Simulation summary

When orthorhombic Tm3Fe2Ge3 in Cmcm, orthorhombic is calculated with r2SCAN, the cell volume (32 atoms) is 602.9 Å³.
When orthorhombic Mg8TiHg7 in Pmm2, orthorhombic is calculated with r2SCAN, the unit cell volume (Z = 1) is 324.6 Å³.